First-principles data

Q: What does r2SCAN meta-GGA give for LaMg2Pt (Cmcm)?
A: The colour parameter L* is 81, the redness (a*) is -1, the b* coordinate in CIELAB colour space is 4 and the colour coordinate C* (CIELAB) is 4.

Task: estimate the r²SCAN+rVV10 result for monoclinic CdSb2O4 (C2/m).
Answer: average electron effective mass 0.77 m₀

Q: What does r2SCAN meta-GGA give for tetragonal Nb7Mo (P4/mmm) (-0.75% biaxial strain in the (110) plane)?
A: The DOS near E_F (about ±0.2 eV) is 1.248 states/eV per atom, the E_strain is 1.158 meV/atom and the ⟨σ_∥⟩ (tension positive) is -1.212 GPa.

Task: estimate the r²SCAN+rVV10 result for monoclinic Tl5TaSe6 (C2/m).
Answer: Tl 6s PDOS at E_F (states/eV/Tl atom) 0.14, Tl 6p PDOS at E_F (states/eV/Tl atom) 0.041, Ta 5d PDOS at E_F (states/eV/Ta atom) 0.38 and Se 4p PDOS at E_F (states/eV/Se atom) 0.28